When intermetallic TaHf2W3 (P4/mmm) is calculated with GGA-PBEsol, the volume of the conventional unit cell is 104.6 Å³, the number of formula units Z is 1 and the volume per atom is 17.43 Å³. We ran GFN1-xTB (tight binding) on RhCu7 (Fm-3m) and found that its unit cell volume is 440.1 Å³ and its number of atoms in the cell is 32. We ran PET-OMat-S (machine-learned potential) on HfVZrCrN4 (Pmm2) and found that its unit-cell volume (Z = 1) is 84.08 Å³. When copper aluminum disulfide (Cm) is calculated with CHGNet 0.3.0+D3(BJ) (machine-learned potential), the volume of the conventional unit cell is 144.3 Å³, the number of formula units Z is 2 and the volume per atom is 18.04 Å³.